## cubic antiperovskite Sr$_{3}$SiO in Pm$\bar{3}$m, temperature: 300, bands: hse06, doping: 20
Boltzmann transport with scattering in proportion to the density of states (r²SCAN's bands fitted to HSE06's, with spin-orbit coupling) results
Seebeck coefficient with 10²⁰ electrons per cm³ at 300 K, with scattering in proportion to the density of states: -8 μV/K
Seebeck coefficient with 10²⁰ holes per cm³ at 300 K, with scattering in proportion to the density of states: 16 μV/K